Calculated properties

With r2SCAN meta-GGA, we obtain for LuCoGe2 (Cmcm) a unit-cell volume of 270.2 Å³, a number of formula units Z of 4 and a volume per atom of 16.89 Å³.

Calculations on 2H-SnS2 with r2SCAN+D3(BJ) yield a unit-cell volume (3 atoms) of 69.05 Å³ and a volume per atom of 23.02 Å³.